First-principles data

* GaNiV (I4mm, #107): r2SCAN real part ε1 of the complex permittivity for 633 nm light 6.8, absorptive part ε2 of the complex permittivity for 633 nm light 24
* ZrV2B6 (P6/mmm): r2SCAN real part ε1 of the complex permittivity for 633 nm light -1.3, absorptive part ε2 of the complex permittivity for 633 nm light 16
* antiperovskite ZnNi3C: r2SCAN real part ε1 of the complex permittivity for 633 nm light 0.25, absorptive part ε2 of the complex permittivity for 633 nm light 17
* Ni8Sc (I4/mmm, #139): r2SCAN real part ε1 of the complex permittivity for 633 nm light -6.4, absorptive part ε2 of the complex permittivity for 633 nm light 24
* CoFe3Zr2 (P6_3/mmc, #194): r2SCAN real part ε1 of the complex permittivity for 633 nm light -1.7, absorptive part ε2 of the complex permittivity for 633 nm light 28
* GaMg14Sb (Amm2, #38): r2SCAN real part ε1 of the complex permittivity for 633 nm light -31, absorptive part ε2 of the complex permittivity for 633 nm light 16
* Sr2AuGa4Al3 (P-4m2): r2SCAN real part ε1 of the complex permittivity for 633 nm light 2.5, absorptive part ε2 of the complex permittivity for 633 nm light 21
* Ta2Ni3Pt2 (C2/m): r2SCAN real part ε1 of the complex permittivity for 633 nm light 12, absorptive part ε2 of the complex permittivity for 633 nm light 23
* Ir3Nb2Zr3 (P6_3/mcm, #193): r2SCAN real part ε1 of the complex permittivity for 633 nm light 4.5, absorptive part ε2 of the complex permittivity for 633 nm light 26
* cubic Laves phase Al2La: r2SCAN real part ε1 of the complex permittivity for 633 nm light -0.58, absorptive part ε2 of the complex permittivity for 633 nm light 24
* Zr2RhGe (Pmc21): r2SCAN real part ε1 of the complex permittivity for 633 nm light 1.4, absorptive part ε2 of the complex permittivity for 633 nm light 25
* NiTiB3 (Cmcm, #63): r2SCAN real part ε1 of the complex permittivity for 633 nm light 4.9, absorptive part ε2 of the complex permittivity for 633 nm light 23
* PdIr2Zr3 (Cmmm, #65): r2SCAN real part ε1 of the complex permittivity for 633 nm light -6.3, absorptive part ε2 of the complex permittivity for 633 nm light 14
* NiZr3Si2 (Pnma, #62): r2SCAN real part ε1 of the complex permittivity for 633 nm light 1.5, absorptive part ε2 of the complex permittivity for 633 nm light 20
* RhMnO4 (I4_1md, #109): r2SCAN+U real part ε1 of the complex permittivity for 633 nm light 8.4, absorptive part ε2 of the complex permittivity for 633 nm light 8.0